- tetragonal Ba2LaZn2TaO8 in P4/mmm, electrons as charge carriers: r2SCAN + SOC (remark: The undoped crystal's own electrons and holes change the coefficient by 10 μV/K or more up to 10¹⁸ per cm³ at 300 K, up to 10¹⁹ at 600 K and up to 10²⁰ at 900 K, and the second set's often at heavier doping and lower temperature too. Those values hang on the gap, and on giving electrons and holes the same relaxation time. r2SCAN usually makes a gap too narrow. HSE06 gives these bands a gap of 1.27 eV) maximum power factor per unit relaxation time (PF/τ) at 300 K 5.0 ×10¹⁰ W/(m K² s), maximum power factor per unit relaxation time (PF/τ) at 600 K 9.3 ×10¹⁰ W/(m K² s), maximum power factor per unit relaxation time (PF/τ) at 900 K 12 ×10¹⁰ W/(m K² s)